- NiPd5Si3 (I-4m2, tetragonal): HSEsol unit cell volume (18 atoms) 258.5 Å³
- TbScS2 (R-3m, rhombohedral): r²SCAN unit cell volume (hexagonal axes, Z = 3) 233.2 Å³
- MnZn2Ga2P4 (R3m, rhombohedral): r²SCAN+rVV10 unit cell volume (hexagonal axes, 27 atoms) 507.1 Å³
- HgIn4As4S (R3m, rhombohedral): MACE-MPA-0 (machine-learned potential) unit cell volume (hexagonal axes) 881.7 Å³, number of formula units Z 3, volume per atom 29.39 Å³
- CsKBa2I6 (R3, rhombohedral): r²SCAN+rVV10 unit cell volume (hexagonal axes) 1608 Å³, number of formula units Z 3, volume per atom 53.60 Å³
- ZnIr2Ga (Fm-3m, cubic): HSE unit cell volume 217.6 Å³, number of atoms in the cell 16
- Zr2Fe5SnB2 (P4/mbm, tetragonal): r²SCAN unit cell volume (Z = 2) 259.0 Å³
- La2NiRhO6 (P2_1/c, monoclinic): r²SCAN unit cell volume 244.4 Å³, number of atoms in the cell 20
- CsBiMo2O8 (P-3m1, trigonal): r²SCAN unit cell volume (12 atoms) 264.4 Å³
- Ti3NbO (Pm-3m): r²SCAN unit cell volume 72.25 Å³, number of formula units Z 1
- C10H19Br2N3 (P2_1, monoclinic): r²SCAN+rVV10 unit cell volume 682.0 Å³, number of atoms in the cell 68
- W2MoReC4 (Amm2): r²SCAN unit cell volume (16 atoms) 164.2 Å³
- Al8P2As4BiSb (I-42m): r²SCAN unit cell volume 767.7 Å³, number of atoms in the cell 32
- Ag3Au5Zn8 (Pm-3m, cubic): MACE-MPA-0 (machine-learned potential) unit cell volume (Z = 1) 257.5 Å³
- RbAsSe3 (Immm, orthorhombic): HSE unit cell volume 695.7 Å³, number of formula units Z 4
- In2AlBP4 (Amm2, orthorhombic): GGA-PBEsol unit cell volume 323.0 Å³, number of formula units Z 2
- gray tin (Sn): GGA-PBE unit cell volume (8 atoms) 297.7 Å³
- Pt8AgAu (P2/m, monoclinic): PET-OMat-S (machine-learned potential) unit cell volume 159.5 Å³, number of atoms in the cell 10
- PbP2N4 (Ama2): r²SCAN unit cell volume 348.3 Å³, number of atoms in the cell 28, volume per atom 12.44 Å³
- Ga3BN4 (P6_3mc, hexagonal): GGA-PBEsol unit cell volume 156.2 Å³, number of formula units Z 2
- Mn2CuAuIn8 (P422, tetragonal): PET-OMat-S (machine-learned potential) unit cell volume 249.0 Å³, number of atoms in the cell 12
- La4Pt4SbAs3 (Imm2): HSE unit cell volume 554.1 Å³, number of formula units Z 2
- Ni6Ga2B (Fm-3m, cubic): r²SCAN unit cell volume 385.9 Å³, number of atoms in the cell 36, volume per atom 10.72 Å³
- Mn3Zn2Ga2 (C2/m, monoclinic): GGA-PBEsol unit cell volume 183.9 Å³, number of formula units Z 2
- Y3Ru2Au (P4/mmm, tetragonal): GGA-PBEsol unit cell volume 120.3 Å³, number of formula units Z 1
- Sc6Fe (Pnma, orthorhombic): r²SCAN unit cell volume 637.0 Å³, number of atoms in the cell 28
- Sr2Al2O5 (Ima2, orthorhombic): SevenNet-0 (machine-learned potential) unit cell volume 461.4 Å³, number of atoms in the cell 36, volume per atom 12.82 Å³
- CdSn2O5 (Cmcm, orthorhombic): GGA-PBE unit cell volume (32 atoms) 470.9 Å³, volume per atom 14.72 Å³
- In4ScAlN6 (P3m1, trigonal): PET-MAD-S 1.6 (machine-learned potential) unit cell volume 174.1 Å³, number of atoms in the cell 12, volume per atom 14.51 Å³
- Fe (Fm-3m): EAM (force field) unit cell volume 47.77 Å³, number of atoms in the cell 4
- TaO2 (P6_3/mmc, hexagonal): PBE+D3(BJ) unit cell volume 74.78 Å³, number of formula units Z 2, volume per atom 12.46 Å³
- Mo4N3 (I4/mmm): SevenNet-0 (machine-learned potential) unit cell volume 158.1 Å³, number of atoms in the cell 14, volume per atom 11.29 Å³